Dy2Si9B36C (No. 8) by HSE06 hybrid DFT (remark: 4f levels left out) -> calculated band gap 1.84 eV
PtK3I (No. 187) by HSE06 hybrid DFT -> calculated band gap 2.63 eV
Ag2Te3S (No. 9) by HSE06 hybrid DFT -> calculated band gap 0.40 eV
AlRhRuGe (No. 216) by HSE06 hybrid DFT -> calculated band gap 0.00 eV